Simulation summary

r2SCAN+rVV10 gives the CoGe(001)/Er(10-10) interface a work of separation per unit area of 4.10 J m-2, a closest atomic contact across the interface of 2.58 Å and a contact potential difference Φ(CoGe) − Φ(Er) of 0.140 eV.
r2SCAN+rVV10 gives the RuAl(100)/Ca4As2O(001) interface (remark: this method failed a lab check: work of separation) a work of separation per unit area of 2.30 J m-2.
r2SCAN+rVV10 predicts that Fm-3m Al(100) on Fm-3m KCl(100) (remark: this method failed a lab check: work of separation) has a work of separation per unit area of 0.235 J m-2.
r2SCAN+rVV10 gives P63/m Nb3S4(11-20) on P63/mmc ScAl3C3(10-10) (remark: this method failed a lab check: work of separation) a work of separation per unit area of 1.71 J m-2.
r2SCAN+rVV10 predicts that Pm-3m LiTl(110) on Ibam Ba2ZnBi2(010) (remark: this method failed a lab check: work of separation) has a work of separation per unit area of 0.71 J m-2.
r2SCAN+rVV10 gives P42/mnm V8N(100) on Pnma PtSi(100) a work of separation per unit area of 4.78 J m-2 and a closest atomic contact across the interface of 2.39 Å.
r2SCAN+rVV10 gives the TaO2(100)/Ag(111) interface a work of separation per unit area of 0.613 J m-2, a closest atomic contact across the interface of 2.43 Å and a contact potential difference Φ(TaO2) − Φ(Ag) of -0.195 eV.
r2SCAN+rVV10 predicts that Pb(001) on NbC(001) has an interface separation energy of 0.94 J m-2, a Wad (capped at 2γ_metal) of 0.93 J m-2, a contact angle (CA) of 0 deg and an interfacial spacing d of 2.77 Å.